1. orthorhombic Ba2PdSi3 (Fmmm): r2SCAN shear modulus 34.9 GPa, Young's modulus 88.2 GPa, Poisson ratio 0.26, density 5.01 g/cm³, hydrostatic bulk modulus 61.5 GPa, universal anisotropy index 0.25
2. orthorhombic MoAlB4 (Immm): r2SCAN absorption of a small sphere in water (400 to 700 nm) 13 μm²/μm³, absorption of a small sphere in water (700 to 1350 nm) 9.0 μm²/μm³
3. SrTiO3 (100) (Pm-3m) on a BaO2 (001) (I4/mmm) substrate: r2SCAN+rVV10 with HSE06 band edges valence offset (film less substrate) -0.613 eV, conduction offset (film less substrate) -1.13 eV
4. tetragonal TiRh2Al3 (P4/mmm): r2SCAN shear modulus 95.4 GPa, Young's modulus 239 GPa, Poisson ratio 0.25, density 6.51 g/cm³, hydrostatic bulk modulus 162 GPa, universal anisotropy index 0.72